Computed values

Compound	Space group	Method	Result
SrCu2GeSe4	I222	r2SCAN+rVV10	cell volume V (16 atoms) 375.7 Å³
AgZrTa	Cmme	PET-OMAD-S (machine-learned potential)	cell volume V (12 atoms) 223.0 Å³; volume per atom 18.58 Å³